Calculated properties

Q: What does derived from AMSET without the carriers' screening of phonons (r²SCAN's bands fitted to HSE06's, with spin-orbit coupling), and from the phonons' Boltzmann equation (r²SCAN) give for AgGaSeS (space group Cc)?
A: The peak p-type ZT at 600 K with the lattice thermal conductivity scaled from 300 K is 0.66.

Q: What does derived from AMSET without the carriers' screening of phonons (r²SCAN's bands fitted to HSE06's, with spin-orbit coupling), and from the phonons' Boltzmann equation (r²SCAN+rVV10) give for NiAs-type MgTe?
A: The peak p-type ZT at 600 K with the lattice thermal conductivity scaled from 300 K is 0.29.

Q: What does derived from AMSET without the carriers' screening of phonons (r²SCAN's bands fitted to HSE06's, with spin-orbit coupling), and from the phonons' Boltzmann equation (r²SCAN) give for ZrNF (space group #14)?
A: The peak p-type ZT at 600 K with the lattice thermal conductivity scaled from 300 K is 0.228.

Q: What does derived from AMSET without the carriers' screening of phonons (r²SCAN's bands fitted to HSE06's, with spin-orbit coupling), and from the phonons' Boltzmann equation (r²SCAN+rVV10) give for BaIn2Sb4 (space group Pnma)?
A: The peak p-type ZT at 600 K with the lattice thermal conductivity scaled from 300 K is 0.423.